Calculated properties

According to r2SCAN+rVV10, ordered KBr0.5Cl0.5 [#166] has a shear modulus of 10 GPa and a Young's modulus of 26 GPa.
At the DFT-r2SCAN level, FeTaSc2 [#44] shows a nearest neighbours (Ta–Fe) of 2.43 Å and a nearest neighbours (Sc–Fe) of 2.72 Å.
According to DFT-r2SCAN, Y3LaS6 [#11] has a field gradient Vzz (La) of -3.72 ×10²¹ V/m², a field gradient's asymmetry (La) of 0.49, a quadrupole coupling size (La) of 18.5 MHz and a highest NQR line (La) of 3.87 MHz.
According to r2SCAN+U shifted to the HSE06 gap, CrMnMg30O32 [#123] has an onset of direct absorption at 1 per μm of 4.82 eV, a calculated onset above band gap of 2.10 eV, an onset of direct absorption at 10 per μm of 7.02 eV, a direct absorption at 589 nm of 0.00 per μm and an efficiency of an ideal solar cell 0.5 μm thick by direct absorption of 0.2 %.